| Compound | Space group | Functional | Result |
|---|---|---|---|
| Nb$_{3}$Mo$_{11}$P$_{7}$S$_{14}$ | P321 | r2SCAN+rVV10 | volume of the unit cell (Z = 2) 1214 Å³; volume per atom 17.35 Å³ |
| InPS$_{4}$ | I-4 | r2SCAN+rVV10 | volume of the unit cell 288.5 Å³; number of atoms in the cell 12 |
| ScIn$_{4}$N$_{5}$ | Cm | r2SCAN+D3(BJ)-ATM | volume of the unit cell 305.1 Å³; number of formula units Z 2 |
| CuIn$_{3}$Sb$_{2}$Te$_{2}$ | P-4m2 | SG4 | volume of the unit cell 256.1 Å³; number of formula units Z 1 |
| ZrSnGe$_{2}$ | Imma | DFT-r2SCAN | volume of the unit cell (Z = 40) 3346 Å³ |
| SiO$_{2}$ | P1 | DFT-PBEsol | volume of the unit cell (Z = 4) 207.1 Å³ |
| Al$_{2}$B$_{3}$P$_{5}$ | Cm | PET-MAD-S 1.6+D3(BJ) (machine-learned potential) | volume of the unit cell (Z = 2) 289.9 Å³ |
| Cs$_{3}$SO$_{4}$H | P-43m | SevenNet-l3i5 (machine-learned potential) | volume of the unit cell 219.4 Å³; number of formula units Z 1; volume per atom 24.37 Å³ |
| Tl$_{4}$C$_{2}$Te$_{5}$Se | C2 | DFT-PBEsol | volume of the unit cell 690.4 Å³; number of atoms in the cell 24 |
| HfMoN | P4/nmm | OFR2 | volume of the unit cell (Z = 2) 77.69 Å³; volume per atom 12.95 Å³ |
| α-LiFeO2-type LiInO$_{2}$ | - | DFT-PBEsol | volume of the unit cell (Z = 4) 173.2 Å³; volume per atom 10.83 Å³ |
| Au$_{3}$Al | P6$_{3}$/mmc | DFT-HSE06 | volume of the unit cell (8 atoms) 134.3 Å³ |
| ordered GaP$_{0.4}$Sb$_{0.6}$ | R3m | DFT-r2SCAN | volume of the unit cell (hexagonal axes, 30 atoms) 759.2 Å³ |
| TiNb2Si2C5 | P3m1 | r2SCAN+SOC | volume of the unit cell 124.0 Å³; number of atoms in the cell 10; volume per atom 12.40 Å³ |
| Nb$_{2}$Rh | I4/mcm | SevenNet-0 (machine-learned potential) | volume of the unit cell 207.0 Å³; number of formula units Z 4; volume per atom 17.25 Å³ |
| AgAuPS$_{3}$ | C2 | r2SCAN+D4 | volume of the unit cell (Z = 4) 524.9 Å³ |